First-principles data

With r2SCAN+U+rVV10, we obtain for the cadmium vanadium bromide CdVBr$_4$ (space group C2/m) a hole mass along the b-axis of 7.1 m_0 and a hole eff. mass (16° from ab-plane normal) of 18 m_0. Calculations on the vanadium oxide V$_{12}$O$_{29}$ (space group P$\bar{1}$) with r2SCAN+U yield a hole effective mass along [100] of 0.63 m_0. Calculations on C$_{14}$H$_{14}$AgClN$_4$O$_6$ (space group C2/c) with r2SCAN+rVV10 yield a hole band mass in a direction inclined at 3° to [001] of 18 m_0. Calculations on Pd2CrO6 (space group P-1) with r2SCAN+rVV10 yield a hole effective mass at 9° from the normal to the bc plane of 1.4 m_0, an effective mass of holes in a direction inclined at 19° to [011] of 2.9 m_0 and an effective mass of holes in a direction inclined at 14° to [01$\bar{1}$] of 10 m_0. With r2SCAN, we obtain for the calcium scandium neptunium oxide CaScNpO$_6$ (space group P$\bar{3}$1c) an ab-plane hole mass of 3.9 m_0 and an effective hole mass along the crystallographic c axis of 3.1 m_0. With r2SCAN, we obtain for Mg$_4$NF$_5$ (space group C2/m) a hole mass along the b-axis of 0.38 m_0. With r2SCAN, we obtain for Ca4HoO(BO3)3 (space group Cm) a hole mass along the b-axis of 2.7 m_0, an effective mass of holes in a direction inclined at 15° to [101] of 3.2 m_0 and an effective mass of holes in a direction inclined at 28° to [10$\bar{1}$] of 26 m_0. With r2SCAN+rVV10, we obtain for Cs$_5$GeP$_3$ (space group Pnma) a hole mass along the b-axis of 1.9 m_0, a hole effective mass along [100] of 3.6 m_0 and an effective hole mass along the crystallographic c axis of 7.4 m_0. Calculations on TlCuPaS3 (space group Cmcm) with r2SCAN yield a hole effective mass along [100] of 16 m_0. With r2SCAN+rVV10, we obtain for the francium barium niobium sulfide FrBaNbS$_4$ (space group P2$_1$/m) a hole mass along the b-axis of 0.69 m_0, a m* of holes at 2° from the a-axis of 3.0 m_0 and a hole eff. mass (2° from ab-plane normal) of 25 m_0. Calculations on Rb2SrRu2O7 (space group I4/mmm) with r2SCAN yield an ab-plane hole mass of 2.2 m_0. With r2SCAN+rVV10, we obtain for TlBiSeS (space group R3m) an ab-plane hole mass of 0.20 m_0 and an effective hole mass along the crystallographic c axis of 0.26 m_0. With r2SCAN, we obtain for Mg2ZnO3 (space group P-3m1) an ab-plane hole mass of 2.1 m_0 and an effective hole mass along the crystallographic c axis of 6.0 m_0. With r2SCAN, we obtain for the indium tin sulfide In$_6$Sn$_8$S$_{19}$ (space group P1) a m* of holes at 5° from the a-axis of 0.71 m_0, an effective mass of holes in a direction inclined at 7° to [01$\bar{1}$] of 1.4 m_0 and an effective mass of holes in a direction inclined at 6° to [1$\bar{1}$$\bar{1}$] of 4.6 m_0. With r2SCAN+U, we obtain for ZnCoAs$_2$O$_7$ (space group P2$_1$/c) a hole mass m$_h$ (⊥ to that direction) of 12 m_0. With r2SCAN+rVV10, we obtain for Cs3OsN3 (space group P63/m) an ab-plane hole mass of 4.1 m_0 and an effective hole mass along the crystallographic c axis of 7.2 m_0. Calculations on the magnesium hafnium sulfide Mg$_2$HfS$_4$ (space group P4$_1$22) with r2SCAN yield an ab-plane hole mass of 1.5 m_0 and an effective hole mass along the crystallographic c axis of 1.5 m_0. Calculations on the rubidium calcium tantalum oxide Rb$_2$CaTa$_2$O$_7$ (space group I4/mmm) with r2SCAN yield an ab-plane hole mass of 2.3 m_0. Calculations on C$_{24}$H$_{20}$Br$_2$N$_2$O$_4$ (space group P$\bar{1}$) with r2SCAN+rVV10 yield a m* of holes at 8° from the a-axis of 5.9 m_0, an effective mass of holes in a direction inclined at 28° to [111] of 20 m_0 and an effective mass of holes in a direction inclined at 6° to [01$\bar{1}$] of 29 m_0. With r2SCAN, we obtain for Sr$_2$TaO$_3$N (space group Cmcm) an effective hole mass along the crystallographic c axis of 0.24 m_0 and a hole mass along the b-axis of 0.70 m_0. Calculations on the rubidium thallium neptunium oxide Rb$_2$TlNpO$_6$ (space group I4/mmm) with r2SCAN yield an ab-plane hole mass of 4.1 m_0 and an effective hole mass along the crystallographic c axis of 1.5 m_0. Calculations on Cs2RbMn2Br7 (space group I4/mmm) with r2SCAN+U+rVV10 yield an ab-plane hole mass of 4.9 m_0 and an effective hole mass along the crystallographic c axis of 4.1 m_0. Calculations on the silver gold fluoride AgAuF$_6$ (space group R$\bar{3}$) with r2SCAN yield an ab-plane hole mass of 0.65 m_0 and an effective hole mass along the crystallographic c axis of 0.94 m_0. Calculations on the cadmium indium chromium oxide CdInCrO$_4$ (space group Imma) with r2SCAN+U yield a hole effective mass along [100] of 1.4 m_0, a hole mass along the b-axis of 21 m_0 and an effective hole mass along the crystallographic c axis of 36 m_0.